r2SCAN+rVV10 gives BaCu2Te2 in Pnma a net moment of 0.00 μB/formula unit.
DFT-PBE predicts that monoclinic potassium barium tantalum selenide (KBaTaSe₄) in P2₁/m, no. 11 has a magnetic moment of 0.00 μB/formula unit.
DFT-r2SCAN gives tetragonal TiFe₂In intermetallic in P4/mmm, no. 123 (remark: doubtful) a total moment μ_tot of 3.35 μB per formula unit.
DFT-PBE predicts that tetragonal CeSc₂In intermetallic in P4/mmm, no. 123 has a magnetic moment of 0.00 μB/formula unit.
DFT-r2SCAN gives orthorhombic W₁₅MoRh₄₈ intermetallic in Fmm2, no. 42 a magnetic moment of 0.00 μB/formula unit.
DFT-r2SCAN predicts that monoclinic vanadium tungsten oxide (VWO₅) in Cm, no. 8 (remark: another spin order may be lower) has a magnetic moment of 1.00 μB per formula unit.
DFT-PBEsol predicts that trigonal titanium chromium antimonide (TiCrSb₂) in P3̄m1, no. 164 (remark: another spin order may be lower) has a net magnetic moment of 1.94 μB per formula unit.
HSEsol predicts that tetragonal gallium sulfide (Ga₂S₃) in P4̄m2, no. 115 has a net magnetic moment per f.u. of 0.00 μ_B.
rev-vdW-DF2 gives BS in C2/m a magnetic moment of 0.00 μB/formula unit.
DFT-r2SCAN gives Sr3RhPt2Sn3 in P-62m a total spin moment per formula unit of 0.00 μB.
DFT-r2SCAN gives cubic CaRu₂ intermetallic in Fd3̄m, no. 227 a magnetic moment of 1.9 μB/formula unit.
DFT-r2SCAN predicts that tetragonal potassium cobalt arsenide (KCoAs) in P4/nmm, no. 129 has a net moment of 0.00 μB/formula unit.
AK13 predicts that rhombohedral sodium chromium hydride (Na₃CrH₆) in R3̄, no. 148 has a total magnetic moment of 3.0 μB per formula unit.
PBE+U gives cubic calcium chromium manganese oxide (CaCr₃Mn₄O₁₂) in Im3̄, no. 204 (remark: another spin order may be lower) a total spin moment of 24.0 μB per formula unit.
r2SCAN+rVV10 predicts that Li2AgPuCl8 in P-1 has a total magnetic moment of 0.00 μB per formula unit.
r2SCANh predicts that KLiSn2Te3 in P63/mmc has a net magnetic moment of 0.00 μB/formula unit.
DFT-r2SCAN predicts that hexagonal NaPd₃Tl₄Pb intermetallic in P6/mmm, no. 191 has a magnetic moment per formula unit of 0.00 μB.
DFT-r2SCAN gives monoclinic scandium tin oxide (Sc₂Sn₂O₇) in C2/m, no. 12 a total moment μ_tot of 0.00 μB per formula unit.
WC gives SrNiF4 in Cmcm (remark: other calculations of this phase find no net moment) a net magnetic moment of 2.00 μB/formula unit.
MS-B86bl predicts that monoclinic Ru₄Fe₂NiAl₇ intermetallic in C2/m, no. 12 (remark: another spin order may be lower) has a net moment of 2.75 μB/formula unit.
PBEsol+U predicts that spinel Fe₂PbO₄ (remark: not the ground state) has a magnetic moment of 10.00 μB per formula unit.
r2SCAN+rVV10 gives AuAlTe2 in I-42d a total magnetic moment of 0.00 μB per formula unit.
DFT-PBE predicts that cubic potassium iridium oxide (KIr₂O₆) in Fd3̄m, no. 227 has a total spin moment of 1.06 μB per formula unit.
DFT-r2SCAN predicts that orthorhombic Cs₃AuSn₄ intermetallic in Pmmn, no. 59 has a total moment μ_tot of 0.00 μB per formula unit.
DFT-r2SCAN gives tetragonal SrAu₅Zn intermetallic in I4̄m2, no. 119 a net magnetic moment of 0.00 μB per formula unit.
HSEsol gives monoclinic molybdenum chromium nitride (Mo₃CrN₄) in C2/m, no. 12 a total magnetic moment of 0.00 μB/formula unit.
GAM gives monoclinic MnPdNi intermetallic in C2/m, no. 12 (remark: another spin order may be lower) a magnetic moment of 4.87 μB/formula unit.
DFT (LDA) predicts that Mg4ReN4 in P-43m has a total magnetic moment of 0.06 μB/formula unit.
DFT-r2SCAN gives monoclinic lithium copper tin oxide (LiCu₃Sn₂O₆) in C2/m, no. 12 a total spin moment of 0.00 μB/formula unit.
DFT-PBEsol predicts that tetragonal YbPO₄ in I4₁/amd, no. 141 has a magnetic moment of 1.00 μB per formula unit.
DFT-r2SCAN gives ScOF in Pca21 a net moment per formula unit of 0.00 μB.
DFT-r2SCAN gives orthorhombic Tb₂Ni₂In intermetallic in Cmmm, no. 65 (remark: 4f moments left out) a magnetic moment of 0.00 μB per formula unit.